DFT results

compound, symmetry, functional, cell volume per atom [Å³ per atom]
NaHg2InS4, "I-4, #82", r2SCAN+rVV10, 25.9
La3CrO, "Pm-3m, #221", MACE-MPA-0 (machine-learned potential), 26.6
YReNSeF2, "Immm, #71", r2SCAN+rVV10, 14.0
Ba5Sb5As2, "C2/m, #12", r2SCAN+rVV10, 35.3